compound	space group	method	bulk modulus B0 [GPa]
SnP2Se6	R3	r2SCAN+rVV10	22
Mo₂HfWS₈	P6̄m2	rVV10	54